Computed values

PtRu5Al6 [Cmmm] was studied in PET-OMat-S (machine-learned potential), where its volume of the unit cell (24 atoms) equals 327.3 Å³. PdPtGe [Amm2] was studied in PBEsol, where its volume of the unit cell equals 270.1 Å³ and its number of formula units Z equals 6.